Simulation summary

According to r²SCAN with HSE06 band edges, a H<sub>i</sub> center in Cd<sub>2</sub>GeSiP<sub>4</sub> (No. 82) (in the growth that favours it most) has a formation energy with Fermi level in mid gap of 1.58 eV.

According to r²SCAN+rVV10 with HSE06 band edges, a V<sub>Te</sub> center in Ag<sub>2</sub>GaAlTe<sub>4</sub> (No. 82) (in the growth that favours it most) has a formation energy with Fermi level in mid gap of 2.17 eV.

According to r²SCAN+rVV10 with HSE06 band edges, interstitial Bi in BiInSe3 (R3m) (in the growth that favours it most) (remark: further charges may be stable) has a formation energy with Fermi level in mid gap of 1.07 eV.

According to r²SCAN with HSE06 band edges, Cu vacancy in CuSCN (P63mc) (in equilibrium with the phases into which the crystal would decompose) (remark: further charges may be stable) has a formation energy with Fermi level in mid gap of -0.80 eV.

According to r²SCAN+rVV10 with HSE06 band edges, a N<sub>Se</sub> center in gamma-gallium selenide (No. 160) (site 3a at 0 0 0.29, in the growth that favours it most) has a formation energy with Fermi level in mid gap of 1.47 eV.

According to r²SCAN with HSE06 band edges, a Mg<sub>La</sub> center in LaHPo (No. 187) (in the growth that favours it most) has a formation energy with Fermi level in mid gap of 2.50 eV.

At the r²SCAN with HSE06 band edges level, an O<sub>N</sub> center in wurtsalt ZnZrN<sub>2</sub> (site 1a at 0 0 0.63, in equilibrium with the phases into which the crystal would decompose) (remark: further charges may be stable) shows a formation energy with Fermi level in mid gap of 0.36 eV.

At the r²SCAN with HSE06 band edges level, a H<sub>i</sub> center in Hf<sub>3</sub>O<sub>3</sub>N<sub>2</sub> (No. 8) (in the growth that favours it most) (remark: further charges may be stable) shows a formation energy with Fermi level in mid gap of 1.00 eV.